At the DFT (r2SCAN) level, CaIn2TeS3 (C2) shows a unit cell volume (14 atoms) of 395.0 Å³.
At the DFT-PBEsol level, cubic BAs (F-43m) shows a unit cell volume (8 atoms) of 109.1 Å³.
At the DFT (r2SCAN) level, monoclinic Cr2W5V5 (C2/m) shows a volume of the unit cell of 337.7 Å³ and a number of formula units Z of 2.
According to hybrid DFT (HSE06), trigonal Ga2Pd4Mg3 (P-3m1) has a cell volume V of 140.2 Å³ and a number of formula units Z of 1.
According to RPBE, orthorhombic zirconium orthogermanate (Pmma) has a cell volume V (Z = 2) of 159.9 Å³.
According to DFT (r2SCAN), sylvanite AuAgTe4 has a unit-cell volume (Z = 2) of 353.3 Å³.
According to DFT-PBE, beta-cristobalite silicon(IV) oxide (Fd-3m) has a cell volume (24 atoms) of 415.4 Å³.
At the hybrid DFT (HSE06) level, monoclinic B7N2P2As3 (Cm) shows a volume of the unit cell (28 atoms) of 296.7 Å³ and a volume per atom of 10.60 Å³.
According to r2SCAN+rVV10, BiRuO5 (P1) has a unit cell volume (14 atoms) of 221.2 Å³.
According to r2SCAN+U+rVV10, monoclinic CrMgC2O6 (C2/m) has a unit-cell volume (40 atoms) of 450.0 Å³.
At the DFT-PBEsol level, rhombohedral CSi5 (R32) shows a volume of the unit cell (hexagonal axes) of 579.0 Å³, a number of atoms in the cell of 36 and a volume per atom of 16.08 Å³.
At the r2SCAN+rVV10 level, monoclinic BiAsO5 (Cc) shows a volume of the conventional unit cell of 340.2 Å³ and a number of formula units Z of 4.
At the DFT (LDA) level, rhombohedral BiSbSe2Te (R3m) shows a unit-cell volume (hexagonal axes, 15 atoms) of 417.4 Å³.
According to DFT-PBE, hexagonal Li2Ba (P6/mmm) has a cell volume V (Z = 1) of 112.9 Å³.
At the PET-MAD-S 1.6 (machine-learned potential) level, LiAgF4 (P21/c) shows a volume of the conventional unit cell (Z = 4) of 311.3 Å³.
At the PET-OMat (a learned potential that was trained on PBE), at its own relaxed structure and not DFT's level, zinc-blende mercury(II) selenide shows a cell volume V (Z = 4) of 246.6 Å³.